Computed values

DFT-r2SCAN run on orthorhombic Al1 C4 Hf1 Ta2 [Pmmm, No. 47] finished: volume of the unit cell = 88.69 Å³, number of formula units Z = 1
DFT-PBEsol run on tetragonal Pt1 Ti1 Zr1 [I4mm, No. 107] finished: unit cell volume = 104.8 Å³, number of formula units Z = 2
r2SCAN+rVV10 run on monoclinic Hf1 S5 Sc2 [C2/m, No. 12] finished: unit cell volume (16 atoms) = 351.5 Å³, volume per atom = 21.97 Å³
DFT-PBEsol run on Cd2Be3STe4 [R3m] finished: conventional cell volume (hexagonal axes, 30 atoms) = 743.8 Å³
PBE+D3(BJ) run on PbCdI4 [R-3m] finished: unit cell volume (hexagonal axes, Z = 3) = 691.7 Å³
EAM (force field) run on monoclinic Mo5 W3 [P2/m, No. 10] finished: unit-cell volume = 126.6 Å³, number of formula units Z = 1
DFT-r2SCAN run on BePb4SSe4 [I4/m] finished: volume of the conventional unit cell = 525.4 Å³, number of formula units Z = 2, volume per atom = 26.27 Å³
TPSS run on cubic Ag1 Pd1 Sc2 [Fm3̄m, No. 225] finished: conventional cell volume = 300.7 Å³, number of atoms in the cell = 16
DFT-r2SCAN run on orthorhombic Ba3 Ge3 Sr2 [Cmcm, No. 63] finished: cell volume V (Z = 4) = 1186 Å³, volume per atom = 37.07 Å³
SevenNet-l3i5 (machine-learned potential) run on chalcopyrite ZnSiP2 [I-42d] finished: unit-cell volume = 309.7 Å³, number of formula units Z = 4
rev-vdW-DF2 run on ScBr2I [C2/m] finished: cell volume V (Z = 4) = 526.2 Å³
GFN1-xTB (tight binding) run on rhombohedral As3 Ga4 P1 [R3m, No. 160] finished: unit cell volume (hexagonal axes) = 566.5 Å³, number of formula units Z = 3, volume per atom = 23.60 Å³
PET-OMat-S (machine-learned potential) run on Ni6Au2Sn7Pb5 [Pm] finished: cell volume = 434.0 Å³, number of atoms in the cell = 20, volume per atom = 21.70 Å³
rev-vdW-DF2 run on Pb2FeN2 [I4/mmm] finished: conventional cell volume (10 atoms) = 188.5 Å³
DFT-PBE run on tetragonal Li1 Ni1 Si4 [I4/mcm, No. 140] finished: cell volume (24 atoms) = 318.7 Å³
DFT-r2SCAN run on hexagonal B4 C1 Re2 Tc1 [P6̄m2, No. 187] finished: unit cell volume = 73.92 Å³, number of formula units Z = 1
DFT-r2SCAN run on Rh5NiAl6 [Cmmm] finished: cell volume (24 atoms) = 312.3 Å³, volume per atom = 13.01 Å³
DFT-r2SCAN run on hexagonal niobium monoboride [P6₃/mmc, No. 194] finished: volume of the conventional unit cell (4 atoms) = 49.00 Å³
DFT-PBEsol run on orthorhombic K2 Pd1 Pt2 Te4 [Fmmm, No. 69] finished: conventional cell volume (Z = 4) = 1082 Å³
optB88-vdW run on monoclinic Br4 Cl2 Lu1 Y1 [C2, No. 5] finished: unit cell volume = 493.2 Å³, number of formula units Z = 2
DFT (LDA) run on cubic Mg1 O8 Pt6 Zn1 [Pm3̄, No. 200] finished: cell volume V = 180.2 Å³, number of formula units Z = 1, volume per atom = 11.26 Å³
DFT-PBEsol run on zinc monoselenide finished: cell volume = 178.4 Å³, number of formula units Z = 4
DFT-r2SCAN run on cubic In1 Mg2 Tl1 [F4̄3m, No. 216] finished: volume of the conventional unit cell (Z = 4) = 397.3 Å³
rev-vdW-DF2 run on β-HfB₂O₅ finished: conventional cell volume (Z = 4) = 273.6 Å³, volume per atom = 8.550 Å³